Calculated properties

Ta on the Hf site paired with Si on the Hf site (Ta_Hf–Si_Hf) in HfO2 (Pca21) was studied in DFT-HSE06 (remark: some electrons of Si_Hf–Ta_Hf(-6) may be the host's own; Si_Hf–Ta_Hf(-6) may not be converged; the host may rearrange around Si_Hf–Ta_Hf(-6)), where its M_tot (q = -6) equals 1 Bohr magnetons.